Calculated properties

formula & space group & case & method & remark & result \\
\hline
CaMnSi2O6 & R-3 & uniaxially strained by -1% along [11-20] & LDA & - & largest spin moment on one atom 4.557 μB \\
SrRuIrB2 & I-4m2 & - & r2SCAN & - & resistivity times mean free path along worst axis 65.9 ×10⁻¹⁶ Ω m² \\
MnPd9Ag2 & P4/mmm & - & r2SCAN & - & mean Bader basin volume (Mn) 10.7 Å³; mean Bader basin volume (Pd) 15.8 Å³; mean Bader basin volume (Ag) 14.9 Å³ \\
CaTi(BO3)2 & R-3 & 300 K & r2SCAN & - & lattice thermal conductivity (a) 10 W/(m K); lattice thermal conductivity (b) 10 W/(m K); lattice thermal conductivity (c) 6.2 W/(m K) \\
Co5Al4Ge & P4/mmm & +1% uniaxial strain along [001] & PBEsol & - & lowest optical phonon at the zone centre (negative if imaginary) 89.81 cm⁻¹ \\
BaNi2Sn & Pmmn & - & r2SCAN & - & calculated band gap 0.00 eV \\
NaGeSbO5 & C2/c & 300 K & r2SCAN & - & lattice thermal conductivity 3.8 W/(m K); isotopically pure lattice thermal conductivity 3.8 W/(m K); lattice thermal conductivity in 100 nm grains 2.8 W/(m K); lattice thermal diffusivity 1.5 mm²/s; isochoric heat capacity 2.48 MJ/(m³ K); heat capacity weighted anharmonic linewidth percent of frequency 3.6 \\
Nb0.75Cr0.25B2 & P6/mmm & random solid solution & r2SCAN & - & mean sizes of spin moments in atomic spheres (Cr) 2.55 μB \\
C17H14O3 & Cmc21 & - & r2SCAN+rVV10 & - & calculated band gap 2.90 eV \\
BaPd4In2Sn & R-3m & 119Sn Mössbauer resonance & r2SCAN & - & isomer shift against CaSnO3 or SnO2 (Sn) 1.60 mm/s; quadrupole splitting (Sn) -0.17 mm/s; field gradient Vzz (Sn) 2.08 ×10²¹ V/m²; field gradient's asymmetry (Sn) 0.00 \\
RbTlSc2Te4 & P-6m2 & - & r2SCAN & - & formation energy -1.29 eV per atom \\
CoNi4 (120) & I4/m & - & r2SCAN & - & surface energy 2.52 J/m² \\
Ba3P6O6N8 & P-3 & vacancy on the N sublattice, 6g site at (0.02, 0.33, 0.4) & r2SCAN with HSE06 band edges & further charges may be stable & unpaired electrons (charge +1) 0.00; unpaired electrons (charge 0) 1; unpaired electrons (charge -1) 0.00; unpaired electrons (charge -2) 1; unpaired electrons (charge -3) 0.00 \\
CrMn2Pt & P4/mmm & - & r2SCAN & - & states at Fermi level with spin-orbit coupling 0.33 per eV per atom; cohesive energy with spin-orbit coupling 4.24 eV/atom \\
Nb3Cu2 & I4/mmm & - & r2SCAN & - & elastic constant (C11) 240 GPa; elastic constant (C12) 148 GPa; elastic constant (C13) 121 GPa; elastic constant (C33) 289 GPa; elastic constant (C44) 54.0 GPa; elastic constant (C66) 70.7 GPa \\
NbVC2 & Pmmn & 4/4 SL & HISS & - & calculated band gap 0.00 eV \\
SrMo2O4(AsO4)2 & P21/c & 600 K & r2SCAN & - & lattice thermal conductivity 1.1 W/(m K); isotopically pure lattice thermal conductivity 1.1 W/(m K); lattice thermal conductivity in 100 nm grains 1.1 W/(m K); lattice thermal diffusivity 0.42 mm²/s; isochoric heat capacity 2.66 MJ/(m³ K); heat capacity weighted anharmonic linewidth percent of frequency 5.7 \\
SmCo2P2 & I4/mmm & - & r2SCAN & 4f moments left out; the magnetic order is undecided & magnetic moment 0.34 μB per atom \\
ScAlTeO6 & P-31c & Mg on Al's site & r2SCAN with HSE06 band edges & further charges may be stable & zero phonon line (electron capture at charge 0) 4.09 eV; relaxation energy (electron capture at charge 0) 1.23 eV; mean phonon energy (electron capture at charge 0) 58 meV; lower bound on the Huang Rhys factor (electron capture at charge 0) 21.3; classical barrier to nonradiative capture (electron capture at charge 0) 1.66 eV; emission peak if radiative (electron capture at charge 0) 2.86 eV \\
La5Al3 & I4/mcm & - & r2SCAN & - & bulk modulus 39 GPa \\
NiSn6Bi & C2/m & - & r2SCAN+rVV10 & - & formation energy 0.07 eV per atom \\
Cs(110) on top of Nb3B4(011), coincidence cell 2 & - & - & r2SCAN+rVV10 & - & work of separation 1.25 J/m²; shortest distance across 3.08 Å; contact potential -3.37 eV \\
MnPdP & Pmmn & spins up-up-down-down & MS-PBEl & - & largest spin moment on one atom 2.079 μB \\
CuIrF6 & C2/c & - & r2SCAN+U & - & magnetic moment 0.00 μB per atom \\